## Li6HgSn (R-3m)
DFT (r2SCAN) results
plasma frequency: 4.87 eV
rms Fermi velocity: 7.06 ×10⁵ m/s
resistivity times mean free path: 15.9 ×10⁻¹⁶ Ω m²
lowest plasma frequency: 4.16 eV
highest plasma frequency: 5.19 eV
resistivity times mean free path along best axis: 14.6 ×10⁻¹⁶ Ω m²

## LuBiO$_{4}$ (P2/c)
PET-OMat-S+D3(BJ) (machine-learned potential) results
volume: 12.7 Å³ per atom

## Hf$_{5}$Sb$_{9}$ (P4/n)
DFT (r2SCAN) results
states at the Fermi level: 0.36 per eV per atom

## Mo$_{0.875}$W$_{0.125}$O$_{3}$ (P2$_{1}$/c), randomly mixed alloy
hybrid DFT (HSE06) results
theoretical band gap with spin-orbit coupling: 2.78 eV
theoretical gap bowing: 0.32 eV
bowing with spin-orbit coupling: 0.47 eV

## ordered MgTe$_{0.5}$Se$_{0.5}$ (Cm), $\mathrm{N_{Te}}$, Wyckoff site 2a, x = 0.67, y = 0, z = 0.53
r2SCAN+rVV10 with HSE06 band edges results
remark: further charges may be stable
emission width at 300 K (electron capture at charge 0): 0.40 eV

## NaLa$_{2}$RuO$_{6}$ (P2$_{1}$/c)
DFT (r2SCAN) results
highest mode slope: 5.7 cm-1/GPa
highest mode Gruneisen parameter: 0.98
least Gruneisen parameter of modes from 50 cm-1: 0.25
bulk modulus: 115 GPa

## LaFeGa$_{5}$ (P4/mmm)
HSE03 results
remark: not the ground state; doubtful
lowest optical phonon at the zone centre (negative if imaginary): 52.05 cm⁻¹

## rocksalt lead(II) telluride, $\mathrm{F_{Te}}$, growth conditions most conducive to defect formation
r2SCAN+rVV10 with HSE06 band edges results
formation energy with Fermi level in mid gap: 1.00 eV